First-principles data

r²SCAN on a learned potential's paths gives B diffusion via vacancies in oP10-FeB4 (path: the easiest that leads in all three directions) a migration barrier in all three directions of 1.41 eV.